Calculations on chromium disilicide (space group P4/mmm) with GGA-PBEsol (remark: not the ground state) yield a volume of the unit cell (3 atoms) of 39.92 Å³.
Calculations on wurtzite InN (space group P63mc) with LDA yield a volume of the unit cell of 59.93 Å³, a number of atoms in the cell of 4 and a volume per atom of 14.98 Å³.
Calculations on Pd5Al2 (space group C2/c) with r²SCAN yield a volume of the unit cell of 409.4 Å³ and a number of atoms in the cell of 28.
Calculations on Pt3Au2 (space group P-3m1) with r²SCAN yield a volume of the unit cell (Z = 1) of 80.71 Å³.
Calculations on Ba2Pb2BiO8 (space group C2/m) with r²SCAN yield a volume of the unit cell (26 atoms) of 472.2 Å³.
With PET-OMat-S (machine-learned potential), we obtain for SrNi4P2 (space group P42/mnm) a volume of the unit cell of 191.4 Å³, a number of atoms in the cell of 14 and a volume per atom of 13.67 Å³.
With GGA-PBEsol, we obtain for InGa2Al3Sb6 (space group Pm) a volume of the unit cell (Z = 1) of 358.6 Å³.
Calculations on MnF3 (space group Pm-3m) with r²SCAN yield a volume of the unit cell (Z = 2) of 112.0 Å³.
Calculations on Sr2Zn3Ge (space group Pmm2) with r²SCAN yield a volume of the unit cell (6 atoms) of 150.0 Å³.
Calculations on TiTaAl6 (space group C2/m) with r²SCAN yield a volume of the unit cell (Z = 2) of 250.3 Å³.
With r2SCAN+rVV10, we obtain for AuScSnSe3 (space group Pnma) a volume of the unit cell (24 atoms) of 590.6 Å³.
Calculations on ScInAlN3 (space group Cm) with GGA-PBEsol yield a volume of the unit cell (Z = 4) of 260.3 Å³.